Calculated properties

- Rh5Zn2InB2 [P4/mbm, tetragonal]: DFT (r2SCAN) unscreened free-carrier plasma energy ħω_p 4.15 eV, smallest eigenvalue of the unscreened plasma frequency tensor 3.16 eV, energy of the lowest-lying plasmon 15.45 eV, percentage of solar radiation absorbed by an opaque slab 44 %, visible light transmittance of a 10 nm film 27 %, spectral width of the hyperbolic regime 0.00 eV
- CuInTeS [I212121]: r²SCAN+rVV10 bulk/shear modulus ratio 2.71, longitudinal speed of sound 4.08 km s⁻¹, shear wave velocity 2.03 km s⁻¹, Debye velocity 2.28 km s⁻¹, θ_Debye 231 K, lower limit of lattice thermal conductivity 0.53 W m-1 K-1
- Rb2InTiCl6 [P21/c, monoclinic]: r²SCAN+U+rVV10 NN Ti–Cl separation 2.43 Å, NN In–Cl separation 3.01 Å, NN Rb–Cl separation 3.25 Å
- CePt2 [Fd-3m, cubic]: LAK net magnetic moment μ 0.37 μB/atom
- LaPt3S4 [Pm-3n, cubic]: DFT (r2SCAN) NN Pt–S separation 2.38 Å, NN La–S separation 2.92 Å
- WRh3 on ZnO(000-1): DFT (r2SCAN) interface energy E_int 2.12 J m-2
- Ni3Mn3V4O16 [C2221, orthorhombic]: r²SCAN+U atomic volume 11.3 Å³/atom
- CdZn3S4 [P-43m, cubic], holes in the valence band: HSE06 + spin-orbit coupling thermopower at 300 K for a doping level of 1e+18 cm⁻³ 583 μV/K, thermopower at 300 K for a doping level of 1e+19 cm⁻³ 387 μV/K, thermopower at 300 K for a doping level of 1e+20 cm⁻³ 206 μV/K, thermopower at 300 K for a doping level of 1e+21 cm⁻³ 70 μV/K
- GdPu2H8 [Immm]: DFT (r2SCAN) computed SOC-corrected band gap 0.00 eV
- HfRhAu2 [Pmmn]: DFT (r2SCAN) mean Bader atomic volume of hafnium 12.4 Å³, mean Bader atomic volume of rhodium 17.3 Å³, mean Bader atomic volume of gold 18.8 Å³
- SrV2O5 [Pmmn, orthorhombic], at 600 K: r²SCAN+U median phonon group velocity (heat-carrying modes, minimum-κ direction) 2.2 km s⁻¹, median heat-carrier lifetime in the least thermally conductive direction 3.8 ps
- Cs4In3AlSi2P8 [P222]: r²SCAN+rVV10 computed band gap 1.06 eV
- TiTaRu2Al4 [P4mm]: PET-OMat-S (machine-learned potential) frequency of the lowest Γ-point optical mode (negative values denote imaginary frequencies) 109.5 cm⁻¹
- AlxGa1−xAs (x = 0.3125)/InxAl1−xAs (x = 0.0625) heterojunction, coherently strained to (001)-oriented GaAs: HSE06 + spin-orbit coupling ΔEc (second layer relative to the first layer) -0.124 eV, ΔEv (first layer relative to the second layer) 0.329 eV, computed energy gap of the first layer 1.718 eV, computed energy gap of the second layer 1.923 eV
- KNa2AlP2 [Ibam]: r²SCAN+rVV10 modulus of the sodium nuclear quadrupole coupling e²Qq/h 5.02 MHz, highest nuclear quadrupole resonance frequency of sodium 2.55 MHz, EFG tensor eigenvalue Vzz for Al -0.063 ×10²¹ V/m², EFG asymmetry parameter η at the Al site 0.53, modulus of the aluminum nuclear quadrupole coupling e²Qq/h 0.223 MHz, highest nuclear quadrupole resonance frequency of aluminum 0.064 MHz
- Hg5ZnSe5Te [Pmm2, orthorhombic]: DFT (r2SCAN) unit cell dimension a 4.349 Å, cell parameter along the b axis 4.373 Å, c-axis lattice parameter 18.57 Å, ρ_calc 7.479 g/cc, average distance from each atom to its closest neighbor 2.649 Å